PBEsol gives IrSi3 (P63mc, no. 186) a total magnetization of 0.00 μB per formula unit. r2SCAN predicts that RbBiTe2 (R-3m, no. 166) has a magnetic moment of 0.00 μB/formula unit. r2SCAN predicts that TiCoAl2 (P4/mmm, no. 123) has a magnetic moment of 0.00 μB per formula unit. HSE03 gives CdMnTe2 (P3m1, no. 156) (remark: not the ground state) a magnetic moment of 5.0 μB per formula unit. r²SCAN+rVV10 gives AgHg5O6 (P-1, no. 2) a total magnetic moment of 0.00 μB/formula unit. PBE+U gives V4Bi2O9 (Pbam, no. 55) (remark: another spin order may be lower) a total magnetic moment per formula unit of 8.00 μB. r2SCAN gives BiRhO3 (R3m, no. 160) a total magnetic moment of 0.00 μB/formula unit. r2SCAN predicts that Ba3AgSn (P21/m, no. 11) has a magnetic moment of 0.00 μB per formula unit. r2SCAN predicts that EuNi2Ir3 (P6/mmm, no. 191) has a magnetic moment per formula unit of 6.09 μB. r2SCAN predicts that In4TiGe3O14 (P21/m) has a total spin moment of 0.00 μB/formula unit. r2SCAN gives ZrNiZn4 (R3m) a magnetic moment of 0.00 μB/formula unit. r2SCAN gives ErFe6Al6 (Immm, no. 71) (remark: 4f moments left out; the magnetic order is undecided) a magnetic moment of 12.12 μB/formula unit. r2SCAN predicts that Mn2FeB2 (Cmmm) has a total magnetic moment of 6.52 μB/formula unit. r²SCAN+D3 predicts that chalcopyrite CuFeS2 (remark: D3 may have made this false; in its own antiferromagnetic order) has a total magnetic moment of 0.00 μB/formula unit. PBE gives pyrite CoS2 a total magnetic moment per formula unit of 0.90 μB. r2SCAN predicts that NaLi11Cu5AgSn6 (P3m1, no. 156) has a magnetic moment of 0.00 μB per formula unit.